DFT results

Formula  Space group  Method  Result
Ge2SeTe  R-3m  r2SCAN0  conventional cell volume (hexagonal axes) 579.0 Å³; number of formula units Z 6
CuIrO4  I4_1md  PET-OMat-S (machine-learned potential)  volume of the unit cell (Z = 4) 253.7 Å³
GaNdTe2  Pmc2_1  r2SCAN+rVV10  unit cell volume 478.9 Å³; number of atoms in the cell 16
As2Se3  C2/m  r2SCAN+D4  volume of the conventional unit cell 487.8 Å³; number of formula units Z 4
Sn3SSeTe  Imm2  DFT (r2SCAN)  unit cell volume (Z = 2) 343.9 Å³
Hf2C  R-3m  PET-OMAD-S (machine-learned potential)  volume of the unit cell (hexagonal axes, 9 atoms) 145.7 Å³
Ga2AlN2As  I-4m2  PBE+D3(BJ)  unit cell volume 171.8 Å³; number of formula units Z 2
NaCu6Rh9O18  C2/m  DFT (r2SCAN)  unit cell volume 822.8 Å³; number of formula units Z 2
Ca6SbP5  P31m  GAM  cell volume V (Z = 1) 310.5 Å³; volume per atom 25.87 Å³
AgCo7Ta4  R-3m  DFT (PBEsol)  unit cell volume (hexagonal axes, 36 atoms) 461.4 Å³
CuScCaSe3  P2_1/m  DFT (r2SCAN)  cell volume V (12 atoms) 265.1 Å³
Ir2Co3O7  Pmn2_1  r2SCAN+U  unit cell volume (24 atoms) 246.0 Å³
La2Ge2Si  Cmcm  DFT (r2SCAN)  unit cell volume (20 atoms) 489.4 Å³
PdPbO2  Imma  r2SCAN+rVV10  cell volume V (Z = 4) 239.4 Å³
Cu2Fe2Co  P2/m  hybrid DFT (HSE06)  unit-cell volume (Z = 2) 124.0 Å³; volume per atom 12.40 Å³
Al2PbSi2O8 feldspar  -  DFT (r2SCAN)  volume of the unit cell (104 atoms) 1435 Å³
Pd2FeCrP2  P-62m  DFT (PBE)  conventional cell volume 248.4 Å³; number of atoms in the cell 18
HfTa2C2Si  P-3m1  vdW-DF-cx  unit-cell volume 80.49 Å³; number of formula units Z 1; volume per atom 13.41 Å³
SiGeS2Se2  P2_1  rVV10  unit cell volume (12 atoms) 311.5 Å³
MnW(PO4)2  P21/m  r2SCAN+U  unit cell volume (Z = 2) 293.5 Å³; volume per atom 12.23 Å³
Sn2ZnY  P4/nmm  DFT (r2SCAN)  volume of the unit cell 186.0 Å³; number of formula units Z 2
BiSnLi  F-43m  vdW-DF-cx  conventional cell volume (12 atoms) 382.4 Å³
Cu3Zn(P2O7)2  P21/c  r2SCAN+U  unit cell volume 489.3 Å³; number of formula units Z 2
Al2GaSb3  P3m1  DFT (PBEsol)  volume of the unit cell 174.5 Å³; number of formula units Z 1; volume per atom 29.09 Å³
α-Ta5Si3  I4/mcm  hybrid DFT (HSE06)  volume of the unit cell (Z = 4) 500.8 Å³
SrBiHfO4  I4mm  DFT (r2SCAN)  unit cell volume 215.2 Å³; number of formula units Z 2
WScC  Imma  DFT (PBEsol)  conventional cell volume (Z = 8) 337.9 Å³
BaWO3  Pm-3m  MACE-MPA-0 (machine-learned potential)  volume of the unit cell (5 atoms) 72.23 Å³; volume per atom 14.45 Å³
Ca4SrS5  C2/m  PET-MAD-S 1.6+D3(BJ) (machine-learned potential)  conventional cell volume 473.2 Å³; number of formula units Z 2
Hf3Sc2CN4  Cmcm  DFT (r2SCAN)  volume of the unit cell (40 atoms) 467.6 Å³
LaPdPb  P-6m2  SCAN+rVV10  conventional cell volume (3 atoms) 76.02 Å³; volume per atom 25.34 Å³
TaRbOI4  C2  HSE06+D3(BJ)  cell volume 445.6 Å³; number of atoms in the cell 14